{"formula": "tetragonal TlSe", "sg": "No. 140", "xc": "PET-OMAD-S (machine-learned potential)", "cell volume [Å³]": 833.7, "number of atoms in the cell": 32}
{"formula": "tetragonal RbNaO", "sg": "No. 129", "xc": "GGA-PBEsol", "cell volume (6 atoms) [Å³]": 134.5}
{"formula": "K3YU2Se6", "sg": "C2/m", "xc": "r2SCAN+rVV10", "cell volume [Å³]": 716.9, "number of formula units Z": 2, "volume per atom [Å³]": 29.87}
{"formula": "monoclinic BaSr3Cu2O6", "sg": "No. 5", "xc": "r²SCAN", "cell volume [Å³]": 365.0, "number of atoms in the cell": 24, "volume per atom [Å³]": 15.21}